DFT results

r2SCAN+SOC run on CeAg8Se6 (#148) finished: valence spin splitting = 0.00 meV, valence spin splitting coefficient α = 0.00 eV Å, conduction spin splitting = 0.00 meV, conduction spin splitting coefficient α = 0.00 eV Å
r2SCAN+rVV10 run on film of Cr (110) on SrO-terminated SrTiO3 (001) (cubic perovskite type) (remark: this method failed a lab check: a work of adhesion's change between two substrates) finished: work of separation = 1.01 J/m², work of adhesion (at most twice the metal's surface energy) = 1.01 J/m², contact angle = 133 degrees
r2SCAN+rVV10 and r2SCAN run on CdZnSe2 (#160) finished: strongest infrared line = 181 cm-1, strongest infrared line's intensity = 444 km/mol, total infrared intensity = 671 km/mol, highest polar longitudinal frequency = 240 cm-1
r2SCAN with HSE06 band edges run on lanthanum oxytelluride (#139), H_i defect finished: transition level above valence band (+1/-1) = 1.05 eV, transition level below conduction band (+1/-1) = 1.73 eV
HSE06+SOC run on elpasolite Cs2NaYF6 (Fm-3m), holes (remark: The holes are so heavy that they may hop rather than move in bands, which the calculation assumes) finished: Seebeck coefficient at 600 K (doping 1e+18 per cm³) = 906 μV/K, Seebeck coefficient at 600 K (doping 1e+19 per cm³) = 707 μV/K, Seebeck coefficient at 600 K (doping 1e+20 per cm³) = 509 μV/K, Seebeck coefficient at 600 K (doping 1e+21 per cm³) = 314 μV/K
r²SCAN run on a-SiO2-Na2O-Al2O3 (molar ratio 76.5:15.4:8) (remark: a learned potential made the glass) finished: static dielectric constant = 5.571
LDA run on Ca3STe2 (#164) finished: bulk modulus = 50 GPa
r²SCAN run on HfAu4 (#87), uniaxially strained by +0.5% along [001] finished: density of states within about 0.2 eV of the Fermi level = 0.261 states/eV per atom